{"formula": "ZnPd3Cu4", "sg": "Im-3m", "xc": "SOGGA", "remark": "doubtful: the cell and its end members may not have kept one structure", "energy of mixing from PdCu and ZnCu in the Pm-3m structure [meV/atom]": -47.07}